When Fe<sub>6</sub>Si [#166] is calculated with DFT-r2SCAN, the small-sphere absorption in water over the 400–700 nm range is 16 μm²/μm³ and the small-sphere absorption in water over the 700–1350 nm range is 5.5 μm²/μm³. We ran DFT-HSE06 on a (010)-oriented surface of Cu<sub>2</sub>SiS<sub>3</sub> [#43] (16.5 Å film) and found that its surface ionization energy is 5.95 eV. When NiSi2 (Fm-3m) is measured, the formation enthalpy is -20.85 kcal/mol (298 K). When nickel disilicide [#123] is calculated with rVV10, the formation energy is -0.07 eV per atom. We ran HSE06 with spin–orbit coupling on electrons in Al(OH)2Br·2H2O [C2/c] and found that its Seebeck coefficient at room temperature and a carrier concentration of 1e+18 cm⁻³ is -387 uV/K, its Seebeck coefficient at room temperature and a carrier concentration of 1e+19 cm⁻³ is -198 uV/K and its Seebeck coefficient at room temperature and a carrier concentration of 1e+20 cm⁻³ is -61 uV/K. We ran HSE06+D3(BJ) on Bi2SbTe3 [P-3m1] (-4.5% uniaxial strain along [0001]) and found that its computed band gap E<sub>g</sub> is 0.00 eV. When Mg<sub>10</sub>Zn<sub>3</sub>Ga<sub>3</sub> [#189] is calculated with DFT-r2SCAN, the volumetric mass density is 3.44 g/cm3. We ran DFT-r2SCAN on Hf2CuGa [Amm2] and found that its reflectance at 450 nm is 37 %, its reflectance at 550 nm is 44 %, its reflectance at 633 nm is 51 % and its reflectance at 650 nm is 52 %. We ran ensemble Monte Carlo (on r2SCAN's valleys corrected by HSE06) on MgZn<sub>2</sub>Se<sub>3</sub> [#9] and found that its drop in electron drift velocity from its peak to its value at twice the peak field is 34 %, its maximum electron drift velocity is 1.80 10⁷ cm/s, its field required for 90% of maximum electron velocity is 36 kV/cm, its μ<sub>e</sub> along the field (Monte Carlo) is 570 cm2/V·s, its electron peak-velocity field is 46 kV/cm and its average energy per electron in an electric field of 100 kV/cm is 1.025 eV. We ran DFT-r2SCAN on WMo<sub>3</sub>Cr<sub>4</sub> [#47] and found that its formation energy is 0.17 eV per atom. We ran r2SCAN with HSE06 band edges on Sb on Sn's site in Be2Sn2As3P [C2] (in the growth that favours it most) and found that its formation energy E<sub>f</sub> of the defect with charge +1 for a Fermi level at the top of the valence band is 0.48 eV, its formation energy E<sub>f</sub> of the defect with charge 0 for a Fermi level at the top of the valence band is 1.44 eV and its formation energy E<sub>f</sub> of the defect with charge -1 for a Fermi level at the top of the valence band is 3.04 eV. We ran DFT-r2SCAN on Mn<sub>3</sub>PdAl<sub>4</sub> [#47] and found that its number of electrons in occupied 3d states per Mn atom is 5.8, its centroid of the occupied Mn 3d PDOS (E<sub>F</sub> = 0) is -2.45 eV, its number of electrons in occupied 4d states per Pd atom is 9.3, its centroid of the occupied Pd 4d PDOS (E<sub>F</sub> = 0) is -4.17 eV, its number of electrons in occupied 3p states per Al atom is 2.4 and its centroid of the occupied Al 3p PDOS (E<sub>F</sub> = 0) is -3.86 eV. When Pd<sub>2</sub>Ga on top of ZnO(10-10) is calculated with DFT-r2SCAN, the interface energy is 1.27 J/m².